DFT results

DFT (r2SCAN) predicts that CuAl3Se5 [P1] (remark: signs depend on the cell's orientation) has a piezoelectric coefficient d21 of 0.4 pC/N, a piezoelectric coefficient d22 of -0.1 pC/N, a piezoelectric coefficient d23 of 0.2 pC/N, a piezoelectric coefficient d24 of -1.1 pC/N, a piezoelectric coefficient d25 of -2.3 pC/N and a piezoelectric coefficient d26 of 0.3 pC/N.